First-principles data

* TlGaZr₂O₆ (space group Amm2): DFT-PBEsol unit cell volume (Z = 2) 285.1 Å³, volume per atom 14.26 Å³